First-principles data

Within r²SCAN shifted to the HSE06 gap, triclinic B2H2In2K2O18P4 (P-1, no. 2) is found to have a real part of the refractive index at 589 nm with the electric field 45° off the b axis of 1.60, a 589 nm refractive index for polarization 35° off the c-axis of 1.61 and a n (λ = 589 nm, E at 36° to a) of 1.61.
monoclinic GeRbS3Tl2 (C2/m, no. 12) was studied in r²SCAN+rVV10 shifted to the HSE06 gap, where its index of refraction along b at a wavelength of 589 nm equals 2.64, its 589 nm refractive index for polarization 5° off the c-axis equals 2.67 and its index of refraction at 589 nm approximately perpendicular to the bc-plane equals 2.73.
Within r²SCAN+rVV10 shifted to the HSE06 gap, trigonal Br6InPu2 (P-31m, no. 162) is found to have a no(589 nm) of 2.13 and an index of refraction along c at a wavelength of 589 nm of 2.21.
monoclinic GaNaO5U (C2/c, no. 15) was studied in r²SCAN shifted to the HSE06 gap with spin–orbit coupling, where its index of refraction along b at a wavelength of 589 nm equals 1.94, its n (λ = 589 nm, E at 4° to a) equals 1.95 and its n(589 nm) nearly ⊥ ab equals 1.99.
Within r²SCAN shifted to the HSE06 gap, BaCuF5 (Immm) is found to have a refractive index at 589 nm for light polarized along a of 1.50, an index of refraction along b at a wavelength of 589 nm of 1.85 and an index of refraction along c at a wavelength of 589 nm of 1.86.
monoclinic Rb2S6UY2 (C2/m, no. 12) was studied in r²SCAN+rVV10 shifted to the HSE06 gap, where its refractive index along c* at a wavelength of 589 nm equals 1.99, its n (λ = 589 nm, E at 5° to a) equals 2.15 and its real part of the refractive index at 589 nm with the electric field 5° off the b axis equals 2.16.
LiPr(CO3)2 (C2/c) was studied in r²SCAN shifted to the HSE06 gap, where its 589 nm refractive index for polarization 7° off the c-axis equals 1.63, its index of refraction along b at a wavelength of 589 nm equals 1.76 and its index of refraction at 589 nm approximately perpendicular to the bc-plane equals 1.79.
In the lab, PbO2 (plattnerite, P42/mnm) shows a refractive index of 2.3 (in the basal plane). PbO2 (P21/m) was studied in r²SCAN+rVV10 shifted to the HSE06 gap, where its 589 nm refractive index for polarization 30° off the c-axis equals 2.25, its index of refraction along b at a wavelength of 589 nm equals 2.35 and its n (λ = 589 nm, E at 52° to a) equals 2.38.
TlNiCrCl6 (P312) was studied in r²SCAN+U+rVV10 shifted to the HSE06 gap, where its no(589 nm) equals 1.99 and its index of refraction along c at a wavelength of 589 nm equals 2.01.
Within r²SCAN+U+rVV10 shifted to the HSE06 gap, triclinic F3InMn (P-1, no. 2) is found to have an index of refraction at 589 nm approximately perpendicular to the bc-plane of 1.90, a 589 nm refractive index for polarization 24° off the c-axis of 2.00 and a real part of the refractive index at 589 nm with the electric field 14° off the b axis of 2.84.
Within r²SCAN+rVV10 shifted to the HSE06 gap, triclinic C6H5O2N (P-1, no. 2) is found to have a real part of the refractive index at 589 nm with the electric field 44° off the b axis of 1.50, a n (λ = 589 nm, E at 24° to a) of 1.95 and a 589 nm refractive index for polarization 45° off the c-axis of 1.99.
monoclinic GeSe6Si2 (C2/c, no. 15) was studied in r²SCAN+rVV10 shifted to the HSE06 gap, where its 589 nm refractive index for polarization 15° off the c-axis equals 2.76, its index of refraction along b at a wavelength of 589 nm equals 2.88 and its n (λ = 589 nm, E at 12° to a) equals 3.00.
Within r²SCAN shifted to the HSE06 gap, trigonal LaMoO6Sc (P312, no. 149) is found to have a no(589 nm) of 2.29 and an index of refraction along c at a wavelength of 589 nm of 2.23.
Within r²SCAN+U shifted to the HSE06 gap, monoclinic Ba2NiO8P2 (P2_1/c, no. 14) is found to have an index of refraction along b at a wavelength of 589 nm of 1.69, a n (λ = 589 nm, E at 52° to a) of 1.70 and a 589 nm refractive index for polarization 35° off the c-axis of 1.71.
monoclinic F4O2Zn2 (Cm, no. 8) was studied in r²SCAN+rVV10 shifted to the HSE06 gap, where its n (λ = 589 nm, E at 35° to a) equals 1.46, its real part of the refractive index at 589 nm with the electric field 30° off the b axis equals 1.48 and its 589 nm refractive index for polarization 19° off the c-axis equals 1.53.
Within r²SCAN+rVV10 shifted to the HSE06 gap, tetragonal Br4I2PdRb2 (I4/mmm, no. 139) is found to have a no(589 nm) of 2.63 and an index of refraction along c at a wavelength of 589 nm of 1.54.
triclinic Cl3InZn (P1, no. 1) was studied in r²SCAN+rVV10 shifted to the HSE06 gap, where its real part of the refractive index at 589 nm with the electric field 34° off the b axis equals 2.02, its 589 nm refractive index for polarization 40° off the c-axis equals 2.04 and its n (λ = 589 nm, E at 27° to a) equals 2.06.
Within r²SCAN+rVV10 shifted to the HSE06 gap, monoclinic C12H22Br2 (C2/c, no. 15) is found to have an index of refraction along b at a wavelength of 589 nm of 1.68, a 589 nm refractive index for polarization 18° off the c-axis of 1.71 and a n (λ = 589 nm, E at 22° to a) of 1.99.
Within r²SCAN shifted to the HSE06 gap, rhombohedral GaNaNbO12P3 (R3c, no. 161) is found to have a no(589 nm) of 1.76 and an index of refraction along c at a wavelength of 589 nm of 1.77.
Pb4SBr6 (Cm) was studied in r²SCAN shifted to the HSE06 gap with spin–orbit coupling, where its 589 nm refractive index for polarization 19° off the c-axis equals 2.68, its n (λ = 589 nm, E at 11° to a) equals 2.73 and its index of refraction along b at a wavelength of 589 nm equals 2.78.
Rb2KH3 (Immm) was studied in r²SCAN+rVV10 shifted to the HSE06 gap, where its refractive index at 589 nm for light polarized along a equals 1.65, its index of refraction along b at a wavelength of 589 nm equals 1.66 and its index of refraction along c at a wavelength of 589 nm equals 1.65.
C13H14Cl2N2O2RuS (P-1) was studied in r²SCAN+rVV10 shifted to the HSE06 gap, where its 589 nm refractive index for polarization 20° off the c-axis equals 1.88, its n (λ = 589 nm, E at 25° to a) equals 1.95 and its RI (λ = 589 nm, close to the ac-plane normal) equals 2.03.
trigonal AsCdCl6Tl (P312, no. 149) was studied in r²SCAN+rVV10 shifted to the HSE06 gap, where its no(589 nm) equals 2.12 and its index of refraction along c at a wavelength of 589 nm equals 2.14.
Sr2Sn(OH)8 (P21/c) was studied in r²SCAN+rVV10 shifted to the HSE06 gap, where its index of refraction along c at a wavelength of 589 nm equals 1.63, its index of refraction along b at a wavelength of 589 nm equals 1.66 and its refractive index n at 589 nm for polarisation normal to (100) equals 1.66.